First-principles data

According to r²SCAN+rVV10, FeVTe4 (space group C2/m) has a net magnetic moment μ of 0.00 μB per atom.

At the r²SCAN+rVV10 level, trigonal Au6Cs4S5 (space group P31m) shows an ab-plane effective electron mass of 0.71 m₀ and an electron effective mass along [001] of 0.74 m₀.

At the PBEsol+DMFT level, a (001) film of MnAsSe (about 8 Å thick (on the ordered crystal's own axes), with Bi for the outermost As) shows a largest local d moment surviving at long times in the paramagnet of 3.256 Bohr magnetons and a largest unscreened (instantaneous) d-shell local moment of 3.463 Bohr magnetons.

At the r²SCAN+rVV10 shifted to the HSE06 gap level, rhombohedral Li2CdC2O6 (space group R-3) shows an E_onset (direct absorption, α = 1/μm) of 6.22 eV, a theoretical excess of the optical onset over the energy gap of 1.01 eV, an E_onset (direct absorption, α = 10/μm) of 6.79 eV, a direct absorption coefficient at 589 nm of 0.00 per μm and a theoretical maximum power conversion efficiency of a 0.5 μm thick solar cell from direct absorption of 0.0 %.

At the DFT (r2SCAN) level, B20 iron monogermanide (at 600 kelvin) shows a force from third-order IFCs as % of that from second-order IFCs at classical thermal displacements of 27, a four-phonon scattering as a percentage of all scattering of heat-carrying phonons of 10 and a coherence contribution to lattice thermal conductivity in percent of 10.

According to r²SCAN+rVV10, bilayer Nb2PdS6 (remark: this method failed a lab check: work of separation) has a work of separation W_sep of 0.347 J m-2.

According to DFT (r2SCAN), orthorhombic GaAg2SbS4 (space group Pmn2_1) has an average Bader volume of Ag of 21.7 Å^3, an average Bader volume of Ga of 12.6 Å^3, an average Bader volume of Sb of 24.1 Å^3 and an average Bader volume of S of 26.3 Å^3.

At the r²SCAN+D3(BJ) level, monoclinic TaRbOI2Br2 (space group C2) shows a max. Γ phonon freq. (computed cell) of 575.7 cm⁻¹ and an alloy formation enthalpy from the C2 parent compounds RbTaOBr4 and RbTaOI4 of -0.002 meV/atom.

According to r²SCAN with HSE06 band edges, an antimony atom occupying a tellurium lattice site in trigonal AlScTeO6 (space group P-31c) (remark: further charges may be stable) has a ZPL energy for electron capture by the 0 charge state of 3.96 eV, a dFC (electron capture, initial charge state 0) of 1.26 eV, a mean phonon energy ħω for electron capture at q = 0 of 60 meV, a lower bound on the Huang–Rhys factor S for electron capture in charge state 0 of 21.2, a classical electron capture barrier for charge state 0 of 1.44 eV and a luminescence peak if a centre of charge 0 captures an electron radiatively of 2.69 eV.

At the DFT (r2SCAN) level, monoclinic dysprosium(III) tungstate (space group C2/c) shows a CBM effective mass of 2.70 m₀.

At the r²SCAN+SOC level, hexagonal Ag3Ir2Sc3 (space group P-62m) shows a V/N of 18.3 Å^3/atom.

At the DFT (r2SCAN) level, Y2ScIrGa3Ge2 (space group Amm2) shows an average interband ε₂ between 800 and 2500 nm of 12.

According to DFT (r2SCAN), the (110) surface of Os2SnSi3 (space group C2221) (remark: may be polar) has a surface energy γ of 1.30 J m-2.

At the r²SCAN+rVV10 level, Ag2CdSnS4 (space group Pmn21) shows a Sn 5p electron count per atom (filled states) of 2.0, a S 3p electron count per atom (filled states) of 4.9 and a barycentre of the filled part of the S 3p band referenced to the valence band edge Ev of -3.06 eV.

In the lab, unstrained SiC (3C, F-43m) shows an electronic permittivity of 6.52 (300 K). In the lab, unstrained SiC (zincblende, F-43m) shows a refractive index of 2.6. According to DFT-PBEsol, 3C-SiC (space group F-43m) (+2.25% shear strain between [110] and [001]) has a frequency of the lowest Γ-point optical mode (negative values denote imaginary frequencies) of 773.8 cm⁻¹, an average ε∞ of 7.077 and a zero-frequency electronic refractive index (directional average) of 2.660.

According to r²SCAN+rVV10, cubic TiNiSn (110) with a cubic SrS (100) overlayer, lattice match 2 has a W_sep of 0.809 J m-2, a closest atomic contact across the interface of 2.42 angstrom and an interface dipole potential step ΔV of -2.12 eV.

At the DFT (r2SCAN) level, 193Ir Mössbauer spectroscopy of orthorhombic IrCaP (space group Pmc2_1) shows an average isomer shift relative to Ir metal of 0.66 mm/s.

According to DFT (r2SCAN), orthorhombic Cu5Pt2Ni (space group Pbam) has a net magnetic moment μ of 0.10 μB per atom.

According to r²SCAN+U+rVV10, Rb3MnIn3Br8 (space group R-3m) has a Curie-Weiss temperature θCW of -1.5 K.

According to r²SCAN+U, langasite-type Pb3Mn3TeO14P2 has an average Bader volume of Pb of 23.9 Å^3, an average Bader volume of Mn of 11.8 Å^3, an average Bader volume of P of 2.9 Å^3, an average Bader volume of Te of 8.4 Å^3 and an average Bader volume of O of 15.4 Å^3.

According to r²SCAN+rVV10, trigonal Cs3BrCl2 (space group P-3m1) has a first-neighbor distance r(Cs–Cl) of 3.47 angstrom and a first-neighbor distance r(Cs–Br) of 3.59 angstrom.

At the hybrid DFT (HSE06) level, monoclinic C6H14O (space group C2/m) shows a theoretical band-gap energy of 6.81 eV.

According to r²SCAN with HSE06 band edges, the Gd3Si5/Si (110) interface (remark: this method failed its lab check; 4f levels left out) has a Schottky barrier height for electrons of 0.42 eV and a Schottky barrier height for holes of 0.70 eV.

According to DFT-PBEsol, P substituting for Se in Cr2AuSe4 (space group Fd-3m) (6.25% P) has a density of states within about 0.4 eV of the Fermi energy of 0.406 states/eV per atom, a spin polarization around the Fermi energy of 56.31 %, a net μ_spin per cell of 20.53 Bohr magnetons and a largest atomic spin magnetic moment of 2.747 Bohr magnetons.

At the r²SCAN shifted to the HSE06 gap level, monoclinic WSrBa2O6 (space group P2_1/c) shows an E_onset (direct absorption, α = 1/μm) of 4.80 eV, a theoretical excess of the optical onset over the energy gap of 0.41 eV, an E_onset (direct absorption, α = 10/μm) of 4.98 eV, a direct absorption coefficient at 589 nm of 0.00 per μm and a theoretical maximum power conversion efficiency of a 0.5 μm thick solar cell from direct absorption of 0.0 %.

According to r²SCAN+rVV10, PbSnTe2 (space group P4/mmm) has a Vzz(Pb) of -0.32 ×10²¹ V/m², an asymmetry parameter η of the Pb EFG tensor of 0.00, a Vzz(Sn) of 0.146 ×10²¹ V/m² and an asymmetry parameter η of the Sn EFG tensor of 0.00.

At the MACE-MPA-0+D3(BJ) (machine-learned potential) level, monoclinic In2HgCu2Se5 (space group Cm) (remark: without LO-TO splitting) shows a maximum zone-center phonon frequency (no LO-TO splitting) of 220 cm⁻¹.

According to r²SCAN+rVV10 shifted to the HSE06 gap, triclinic ThS2Br2 (space group P-1) has a RI at 589 nm (17° from the c axis) of 2.09, a principal refractive index at 589 nm (31° from b) of 2.18 and an index of refraction at 31° to the a-axis for a wavelength of 589 nm of 2.23.

According to r²SCAN+rVV10, BiB4O6(OH)3 (space group P-1) has a specific heat at constant volume at 298 K of 0.538 J/g·K.

According to DFT-PBEsol, a neutral arsenic-on-phosphorus antisite in orthorhombic In2BPAs2 (space group Imm2) (30-atom simulation cell, with respect to the elemental phases) has an E_form of 0.07 eV.

At the HSE06+D3 level, tetragonal thulium nickel borocarbide (space group I4/mmm) shows a V/N of 10.1 Å^3/atom.

According to r²SCAN+U, monoclinic VTiLa2O6 (space group P2_1/c) (at 300 kelvin) has a lattice contribution to the thermal conductivity parallel to a of 5.1 W/m·K, a LTC along the b-axis of 4.1 W/m·K and a lattice part of the thermal conductivity along c of 5.4 W/m·K.